Q: What does GAM give for tetragonal Co-Ga compound Co8Ga (I4/mmm, tetragonal)?
A: The net magnetic moment per formula unit is 13.65 μB.